Calculated properties

Ga2InZn2 (P4/mbm) was studied in r2SCAN, where its width of the energy range where the principal components of Re ε differ in sign equals 0.00 eV and its absorptive part ε_2 of the interband dielectric function averaged from 800 to 2500 nm equals 79.

Within r2SCAN, NiRuZnAl (Pmmm) is found to have a width of the energy range where the principal components of Re ε differ in sign of 0.00 eV and an absorptive part ε_2 of the interband dielectric function averaged from 800 to 2500 nm of 24.

Within r2SCAN, AlZrIr2 (I4/mmm) is found to have a width of the energy range where the principal components of Re ε differ in sign of 1.60 eV and an absorptive part ε_2 of the interband dielectric function averaged from 800 to 2500 nm of 6.5.

Within r2SCAN, AlPtNi2 (P4/mmm) is found to have a width of the energy range where the principal components of Re ε differ in sign of 0.00 eV and an absorptive part ε_2 of the interband dielectric function averaged from 800 to 2500 nm of 41.

Within r2SCAN, Sc6C2NS3 (C2/m) is found to have a width of the energy range where the principal components of Re ε differ in sign of 0.06 eV and an absorptive part ε_2 of the interband dielectric function averaged from 800 to 2500 nm of 0.13.

Co8Mg (I4/mmm) was studied in r2SCAN, where its width of the energy range where the principal components of Re ε differ in sign equals 0.00 eV and its absorptive part ε_2 of the interband dielectric function averaged from 800 to 2500 nm equals 46.

Within r2SCAN, GaSrSi (P-6m2) is found to have a width of the energy range where the principal components of Re ε differ in sign of 0.15 eV and an absorptive part ε_2 of the interband dielectric function averaged from 800 to 2500 nm of 8.3.

Within r2SCAN, La2Zn2In3 (Cmcm) is found to have a width of the energy range where the principal components of Re ε differ in sign of 0.00 eV and an absorptive part ε_2 of the interband dielectric function averaged from 800 to 2500 nm of 33.

Zn6CaBa2 (P6/mmm) was studied in r2SCAN, where its width of the energy range where the principal components of Re ε differ in sign equals 0.00 eV and its absorptive part ε_2 of the interband dielectric function averaged from 800 to 2500 nm equals 32.

Within r2SCAN, In2Mg5 (Cmcm) is found to have a width of the energy range where the principal components of Re ε differ in sign of 0.00 eV and an absorptive part ε_2 of the interband dielectric function averaged from 800 to 2500 nm of 58.

Within r2SCAN, Ga2Mg3Sr (C2/m) is found to have a width of the energy range where the principal components of Re ε differ in sign of 0.00 eV and an absorptive part ε_2 of the interband dielectric function averaged from 800 to 2500 nm of 33.

Within r2SCAN, AgPt3Zr8 (P4/mmm) is found to have a width of the energy range where the principal components of Re ε differ in sign of 0.00 eV and an absorptive part ε_2 of the interband dielectric function averaged from 800 to 2500 nm of 39.

IrCu4Zn4 (I4/mmm) was studied in r2SCAN, where its width of the energy range where the principal components of Re ε differ in sign equals 0.00 eV and its absorptive part ε_2 of the interband dielectric function averaged from 800 to 2500 nm equals 34.

Within r2SCAN, Ta3TiMg3N8 (R-3m) is found to have a width of the energy range where the principal components of Re ε differ in sign of 0.00 eV and an absorptive part ε_2 of the interband dielectric function averaged from 800 to 2500 nm of 1.4.

Within r2SCAN, FeMgGe (P4/nmm) is found to have a width of the energy range where the principal components of Re ε differ in sign of 0.00 eV and an absorptive part ε_2 of the interband dielectric function averaged from 800 to 2500 nm of 22.

RhMoNb4 (P2/m) was studied in r2SCAN, where its width of the energy range where the principal components of Re ε differ in sign equals 0.00 eV and its absorptive part ε_2 of the interband dielectric function averaged from 800 to 2500 nm equals 73.

Sr2Pt4AlSi3 (P-4m2) was studied in r2SCAN, where its width of the energy range where the principal components of Re ε differ in sign equals 0.00 eV and its absorptive part ε_2 of the interband dielectric function averaged from 800 to 2500 nm equals 41.

CuRh4Mg5 (P4/mmm) was studied in r2SCAN, where its width of the energy range where the principal components of Re ε differ in sign equals 0.00 eV and its absorptive part ε_2 of the interband dielectric function averaged from 800 to 2500 nm equals 29.

Ni6TiSc5 (Immm) was studied in r2SCAN, where its width of the energy range where the principal components of Re ε differ in sign equals 0.00 eV and its absorptive part ε_2 of the interband dielectric function averaged from 800 to 2500 nm equals 18.

W2VNb6 (C2/m) was studied in r2SCAN, where its width of the energy range where the principal components of Re ε differ in sign equals 0.00 eV and its absorptive part ε_2 of the interband dielectric function averaged from 800 to 2500 nm equals 37.

Sc2AgZn6 (P6/mmm) was studied in r2SCAN, where its width of the energy range where the principal components of Re ε differ in sign equals 0.00 eV and its absorptive part ε_2 of the interband dielectric function averaged from 800 to 2500 nm equals 45.

InPt4La (Cmmm) was studied in r2SCAN, where its width of the energy range where the principal components of Re ε differ in sign equals 0.00 eV and its absorptive part ε_2 of the interband dielectric function averaged from 800 to 2500 nm equals 38.

Within r2SCAN, Pd3GeBi2 (Cmc21) is found to have a width of the energy range where the principal components of Re ε differ in sign of 0.00 eV and an absorptive part ε_2 of the interband dielectric function averaged from 800 to 2500 nm of 56.

Au2PtMg3Y3 (P-62m) was studied in r2SCAN, where its width of the energy range where the principal components of Re ε differ in sign equals 0.00 eV and its absorptive part ε_2 of the interband dielectric function averaged from 800 to 2500 nm equals 37.